Calculated properties

Compound; Symmetry; Case; Functional; Remark; Result
SrIn2O4; Pnma; -; revPBE; -; heat of formation -1.78 eV/atom
Np2PaLi3Te6; #12; -; r2SCAN+rVV10; -; "dNN(Li–Te) 3.02 Å; dNN(Pa–Te) 3.12 Å; dNN(Np–Te) 3.15 Å"
Pb3LiNa3O8; #166; -; r2SCAN shifted to the HSE06 gap; -; "calculated excess of the optical onset over the energy gap 0.49 eV; absorption threshold for vertical transitions at α = 10 μm⁻¹ 3.52 eV; 589 nm absorption coefficient due to k-conserving transitions 0.00 per μm; ideal PCE at 0.5 μm absorber thickness (direct transitions only) 8.5 %"
Pm-3m SrTiO3(100) on P63/mmc MoS2(0001); -; -; r2SCAN+rVV10; -; "interface separation energy 0.51 J/m²; shortest film–substrate distance 2.85 Å; dipole potential step across the interface 0.24 eV"
NbCuP2; Pnma; -; r2SCAN meta-GGA; -; "Re(ε) at 633 nm 5.1; imaginary dielectric function ε2(633 nm) 21"
CdCuCsO2; #13; -; r2SCAN + spin-orbit coupling; -; "magnitude of the valence-band spin splitting 0.00 meV; spin-splitting coefficient αVB 0.00 eV Å; SOC-induced conduction-band spin splitting 0.00 meV; linear spin-splitting coefficient of the conduction band 0.00 eV Å"
V3RhS6; #2; -; r2SCAN meta-GGA; -; "modulus of elasticity in shear 57.9 GPa; E 140 GPa; Poisson's ratio ν 0.21; mass per unit volume 4.45 g/cm^3; incompressibility K 80.6 GPa; universal anisotropic index 0.23"
amorphous Fe0.72Zr0.13Si0.15; -; -; r2SCAN meta-GGA; a learned potential made the glass; "harmonic lattice specific heat CV at 500 K 0.428 kJ/(kg K); harmonic lattice specific heat CV at 600 K 0.433 kJ/(kg K)"
FeHgCl14; #5; -; r2SCAN+rVV10; -; "energy above the ground-state hull 147 meV per atom; energy of cohesion 1.92 eV/atom; mass per unit volume 2.51 g/cm^3; formation energy with SOC -0.416 eV/atom"
Ti3PO2; P-3m1; -; RPA@r2SCAN; -; heat of formation -1.91 eV/atom
CuMgKSe2; #13; -; r2SCAN meta-GGA; -; "cell length a 7.437 Å; cell parameter along the b axis 5.602 Å; c 6.637 Å; mass per unit volume 3.585 g/cm^3; mean NN distance 2.552 Å; angle β between the conventional lattice vectors a and c 107.4 degrees"
P4/mmm MnPt(110) on P63mc ZnS(10-10) [4H polytype]; -; -; r2SCAN+rVV10; -; "shortest film–substrate distance 2.48 Å; dipole potential step across the interface -0.437 eV"
AlGa3N4; #38; -; GFN1-xTB (tight binding); -; V/N 12.8 A^3/atom
B2NP; #122; -; GGA-PBEsol; -; heat of formation -0.52 eV/atom
AsP5; Cm; -; HSE06 hybrid DFT; -; "calculated minimum direct energy gap 0.77 eV; calculated band gap with SOC 0.77 eV"
TlTaTeO6; P312; -; r2SCAN meta-GGA; -; "mass per unit volume 6.71 g/cm^3; formation energy with respect to competing phases 87 meV per atom; energy of cohesion 5.06 eV/atom"
CsGeSbI6; #149; -; evGW0@PBEsol; -; calculated energy band gap 3.70 eV
RhBiGeO6(10-10) slab; #163; top layer Ge (out of RhGe), then half a layer of O, half a layer of O, Rh (out of RhGe) and Bi2O4; r2SCAN meta-GGA; -; surface energy 0.96 J/m²
amorphous La–Si–O (18.2 at.% La, 18.2 at.% Si and 63.6 at.% O); -; point defect O_i, average over sites; HSE06 hybrid DFT; "this method missed its lab check; a learned potential made the glass; only 3 of 6 sites gave a value"; "vertical level position in the gap measured from EV, charge change -2 to -1 0.29 eV; vertical CTL (-2 → -1) depth from the CBM 5.63 eV"
Sr2AlV11O22; Amm2; -; r2SCAN+U; -; average electron effective mass 10.00 mₑ
Sr2OPo; P4/nmm; -; r2SCAN meta-GGA; -; "cell length a 4.843 Å; c 9.663 Å; mass per unit volume 5.864 g/cm^3; mean NN distance 2.680 Å"
Cu5Ni2Al; #12; -; EAM (force field); -; V/N 12.1 A^3/atom
crystalline Ni3Re on amorphous ZrO2 with 7 O/nm² between them; -; -; r2SCAN meta-GGA; "a learned potential made the glass; this method failed its lab check"; effective workfunction Φ_eff 5.148 eV
TaRuRhIr; Pmmm; -; r2SCAN meta-GGA; -; "elastic constant C11 458 GPa; elastic constant C12 248 GPa; elastic constant C13 238 GPa; elastic constant C22 467 GPa; elastic constant C23 215 GPa; elastic constant C33 492 GPa"
Y2PdAg; Fm-3m; -; TPSS; -; V/N 22.4 A^3/atom
Ag2HgGeTeSe3; Cm; (11-1) surface; r2SCAN meta-GGA; perhaps lowered by a distortion; surface energy 0.25 J/m²
NiMn4C2As; #187; -; mBEEF; -; magnetic moment 1.23 μB per atom
ZnCu3Ca3; #12; -; r2SCAN meta-GGA; -; ρλ figure of merit along the worst transport axis 29.2 ×10⁻¹⁶ Ω m²
alpha-silver(II) fluoride(001) slab; -; top layer F, then Ag, from the bulk band edges; r2SCAN meta-GGA; -; surface electron affinity 6.72 eV
SnBeP2; #122; neutral point defect V_Be, Be-rich limit; r2SCAN meta-GGA; -; "unrelaxed formation energy E_f 3.71 eV; Δμ_tot 0.0 μ_B"
C6H11NO2; P-1; -; r2SCAN+rVV10; -; "B/G 2.35; longitudinal speed of sound 4.30 km s⁻¹; transverse speed of sound 2.24 km s⁻¹; mean sound velocity vm 2.50 km s⁻¹; Debye temp. 381 K; κL,min 1.3 W/(m·K)"
Cs2NaEuF6; Fm-3m; -; r2SCAN meta-GGA; -; magnetic moment 0.60 μB per atom